Computed values

Within r2SCAN+rVV10 with HSE06 band edges, a rhombohedral Al2O3(0001)/cubic Rb2Se(111) junction is found to have a hole barrier from Al2O3 into Rb2Se of -4.28 eV and an electron barrier from Rb2Se into Al2O3 of 1.29 eV.
a hexagonal CdSe(10-10)/monoclinic ZnV2O6(10-1) junction was studied in r2SCAN+rVV10 with HSE06 band edges, where its hole barrier from CdSe into ZnV2O6 equals 2.53 eV and its electron barrier from ZnV2O6 into CdSe equals 0.41 eV.
Within r2SCAN+rVV10 with HSE06 band edges, Cm AlGa3N4(010) [wurtzite (11-20)] on Cmc21 Bi2SiO5(100) is found to have a hole barrier from AlGa3N4 into Bi2SiO5 of 0.698 eV.
an orthorhombic FeP2(001)/cubic ZrO2(110) junction, fit 2 was studied in r2SCAN+rVV10 with HSE06 band edges, where its hole barrier from FeP2 into ZrO2 equals 2.52 eV and its electron barrier from ZrO2 into FeP2 equals -0.861 eV.
a rhombohedral CaCN2(11-20)/tetragonal SnO2(100) junction was studied in r2SCAN+rVV10 with HSE06 band edges, where its hole barrier from CaCN2 into SnO2 equals 2.27 eV and its electron barrier from SnO2 into CaCN2 equals 4.27 eV.
P-3m1 SnS2(0001) on P-3m1 HfS2(0001) was studied in r2SCAN+rVV10 with HSE06 band edges, where its hole barrier from SnS2 into HfS2 equals -0.468 eV and its electron barrier from HfS2 into SnS2 equals -0.0306 eV.
Within r2SCAN+rVV10 with HSE06 band edges, a tetragonal LaOCl(001)/rhombohedral double perovskite Ba2BiSbO6(11-20) junction, fit 3 is found to have a hole barrier from LaOCl into Ba2BiSbO6 of -1.39 eV and an electron barrier from Ba2BiSbO6 into LaOCl of 1.51 eV.
Experimentally, the interface of AlP with GaP (zincblende) has a valence band offset of 0.55 eV (GaP's edge is the higher). Within r2SCAN+rVV10, F-43m AlP(100) on F-43m GaP(100), fit 2 is found to have a hole barrier from AlP into GaP of -0.61 eV.
Within r2SCAN+rVV10 with HSE06 band edges, a tetragonal AgTcO4(001)/rhombohedral Sb2Te3(0001) junction is found to have a hole barrier from AgTcO4 into Sb2Te3 of -2.27 eV and an electron barrier from Sb2Te3 into AgTcO4 of 0.0388 eV.
Fm-3m LiCl(100) on I-42d MgGeP2(001) was studied in r2SCAN+rVV10 with HSE06 band edges, where its hole barrier from LiCl into MgGeP2 equals -3.48 eV and its electron barrier from MgGeP2 into LiCl equals 2.33 eV.
Fm-3m CaS(100) on R3m InSe(0001) was studied in r2SCAN+rVV10 with HSE06 band edges, where its hole barrier from CaS into InSe equals 0.0563 eV and its electron barrier from InSe into CaS equals 2.33 eV.
I-42d CdSnAs2(100) on P-4m2 CdZnTe2(001) [zincblende (100)], fit 3 was studied in HSE06 (remark: not checked against measurements), where its hole barrier from CdSnAs2 into CdZnTe2 equals 0.48 eV and its electron barrier from CdZnTe2 into CdSnAs2 equals -0.87 eV.
an orthorhombic CdP2(110)/polar orthorhombic ZrO2(210) junction was studied in r2SCAN+rVV10 with HSE06 band edges, where its hole barrier from CdP2 into ZrO2 equals 3.11 eV and its electron barrier from ZrO2 into CdP2 equals -0.269 eV.
Fm-3m BaS(100) on I4/mcm RbN3(112), fit 3 was studied in r2SCAN+rVV10 with HSE06 band edges, where its hole barrier from BaS into RbN3 equals 1.43 eV and its electron barrier from RbN3 into BaS equals -1.06 eV.
Within r2SCAN+rVV10 with HSE06 band edges, a rhombohedral Al2O3(11-23)/cubic MgS(100) junction is found to have a hole barrier from Al2O3 into MgS of -2.79 eV and an electron barrier from MgS into Al2O3 of 1.57 eV.
Within r2SCAN+rVV10 with HSE06 band edges, a trigonal BeF2(10-11)/tetragonal CuGaSe2(110) junction, fit 2 is found to have a hole barrier from BeF2 into CuGaSe2 of -6.92 eV and an electron barrier from CuGaSe2 into BeF2 of 2.79 eV.